Calculated properties

Formula  Symmetry  Method  Result
VW3  P4/mmm  WC  unit-cell volume (4 atoms) 60.30 Å³
Cr₂₃C₆  Fm3̄m  r2SCAN0  unit-cell volume (116 atoms) 1434 Å³; volume per atom 12.36 Å³
Na₂Li₂HfO₄  C2/m  DFT (r2SCAN)  unit-cell volume 214.2 Å³; number of formula units Z 2
Li₂ZrWO₆  P4/m  PBE+U  unit-cell volume 119.1 Å³; number of atoms in the cell 10
Cs₂ZnGe₃S₈  P2₁/c  DFT (LDA)  unit-cell volume 1413 Å³; number of formula units Z 4
Sr₂HfTiO₆  Fm3̄m  DFT (PBEsol)  unit-cell volume 509.7 Å³; number of formula units Z 4; volume per atom 12.74 Å³
indium arsenide  P4₂/mnm  MACE-MPA-0 (machine-learned potential)  unit-cell volume (8 atoms) 250.5 Å³
La₂GeAs  Cmcm  DFT (r2SCAN)  unit-cell volume (16 atoms) 461.0 Å³; volume per atom 28.81 Å³
Cd₂HgZn₃Te₆  P31m  B1WC  unit-cell volume 369.4 Å³; number of atoms in the cell 12
Mo3SnS8  P-6m2  PBE+D3(BJ)  unit-cell volume 220.0 Å³; number of atoms in the cell 12
BaMg₂AsBi  Cm  DFT (r2SCAN)  unit-cell volume 304.7 Å³; number of formula units Z 2; volume per atom 30.47 Å³
Ga₅AlP₃N₃  Cm  SevenNet-l3i5 (machine-learned potential)  unit-cell volume 372.0 Å³; number of atoms in the cell 24
silver indium selenide  P4₂/m  hybrid DFT (HSE06)  unit-cell volume (Z = 2) 307.2 Å³
Pd₁₃S₂  P1̄  DFT (r2SCAN)  unit-cell volume 230.7 Å³; number of atoms in the cell 15
lanthanum nickel manganite  I4/m  r2SCAN+U  unit-cell volume (20 atoms) 231.8 Å³
ScPt₂Hg  P4/mmm  DFT (r2SCAN)  unit-cell volume 69.64 Å³; number of formula units Z 1
wurtzite aluminum phosphide  -  PET-OMAD-S (machine-learned potential)  unit-cell volume (Z = 2) 81.92 Å³
TiVF₆  P1̄  r2SCAN+U  unit-cell volume 108.5 Å³; number of atoms in the cell 8; volume per atom 13.56 Å³
Sb4GaVO10  Cm  PET-MAD-S 1.6 (machine-learned potential)  unit-cell volume (32 atoms) 469.2 Å³
CsMoSe₂  Cmmm  DFT (r2SCAN)  unit-cell volume (16 atoms) 496.5 Å³; volume per atom 31.03 Å³
W₂SO₅  P4mm  hybrid DFT (HSE06)  unit-cell volume 153.3 Å³; number of formula units Z 1
PtAu2NiSi4  Pm  r2SCAN+rVV10  unit-cell volume (8 atoms) 128.8 Å³; volume per atom 16.10 Å³
4H-silicon  -  DFT (PBE)  unit-cell volume (8 atoms) 163.3 Å³
Sc₂Ti₂C₃  C2/m  DFT (r2SCAN)  unit-cell volume (Z = 2) 182.0 Å³
Ga2Al3PSb4  R3m  DFT (r2SCAN)  unit-cell volume (hexagonal axes) 819.9 Å³; number of formula units Z 3
La₂MgO₂Se₂  P4₂/nmc  r2SCAN+rVV10  unit-cell volume 302.0 Å³; number of formula units Z 2
SrBi₁₂Sc₁₀HfO₃₆  P1  r2SCANh  unit-cell volume (Z = 1) 835.2 Å³; volume per atom 13.92 Å³
germanium-I  -  RPBE  unit-cell volume (8 atoms) 196.4 Å³
CuZnP₂O₇  P1̄  r2SCAN+U  unit-cell volume 245.3 Å³; number of formula units Z 2; volume per atom 11.15 Å³
HfV₃N₄  P4/mmm  DFT (PBE)  unit-cell volume (Z = 1) 77.48 Å³
Cs₃NiO₂(O₂)₂  C2/c  r2SCAN+U  unit-cell volume 909.2 Å³; number of formula units Z 4; volume per atom 22.73 Å³
SrNb2O5  I4/mmm  DFT (r2SCAN)  unit-cell volume 1612 Å³; number of formula units Z 16